Calculated properties

DFT-HSE06 run on VAlO3 (P63/mmc, hexagonal), ↑↑↓↓ finished: magnetic moment = 0.00 μB per atom